Boltzmann equation in r2SCAN run on α-YbH2 finished: relative coherence contribution to the lattice thermal conductivity at 300 K (r2SCAN) = 1.14 %, ratio of largest to smallest principal lattice thermal conductivity at 300 K from the phonon Boltzmann equation at the r²SCAN level = 1.17, lattice thermal conductivity along the least conductive direction at 300 K (BTE, r2SCAN) = 8.87 W/mK, average frequency-normalised phonon broadening at 300 K at the r2SCAN level = 3.4 %, mean κ_lat at T = 300 K obtained by solving the phonon Boltzmann equation with r2SCAN force constants = 9.54 W/mK
Boltzmann equation in r2SCAN run on Mg3WO6 (space group R-3) finished: relative coherence contribution to the lattice thermal conductivity at 300 K (r2SCAN) = 21.84 %, ratio of largest to smallest principal lattice thermal conductivity at 300 K from the phonon Boltzmann equation at the r²SCAN level = 1.12, lattice thermal conductivity along the least conductive direction at 300 K (BTE, r2SCAN) = 3.38 W/mK, average frequency-normalised phonon broadening at 300 K at the r2SCAN level = 3.8 %, mean κ_lat at T = 300 K obtained by solving the phonon Boltzmann equation with r2SCAN force constants = 3.65 W/mK
Boltzmann equation in r2SCAN run on hexagonal Sr3BO3As (space group P63/mmc) finished: relative coherence contribution to the lattice thermal conductivity at 300 K (r2SCAN) = 5.09 %, ratio of largest to smallest principal lattice thermal conductivity at 300 K from the phonon Boltzmann equation at the r²SCAN level = 1.16, lattice thermal conductivity along the least conductive direction at 300 K (BTE, r2SCAN) = 2.56 W/mK, average frequency-normalised phonon broadening at 300 K at the r2SCAN level = 2.2 %, mean κ_lat at T = 300 K obtained by solving the phonon Boltzmann equation with r2SCAN force constants = 2.83 W/mK